- LaPtGaAl2 (space group I4mm): r2SCAN E_hull 0.0 meV per atom, E_coh 4.92 eV per atom, total density of states (TDOS) at EF 0.48 per eV per atom, unrenormalized Sommerfeld coefficient γ0 5.65 mJ/(mol K²), crystallographic density Dx 7.57 g/cm³, spin-orbit-corrected formation energy per atom -0.985 eV per atom
- SrCa2SiO (space group No. 123): r2SCAN E_hull 60 meV per atom, E_coh 4.25 eV per atom, total density of states (TDOS) at EF 0.006 per eV per atom, unrenormalized Sommerfeld coefficient γ0 0.065 mJ/(mol K²), crystallographic density Dx 3.15 g/cm³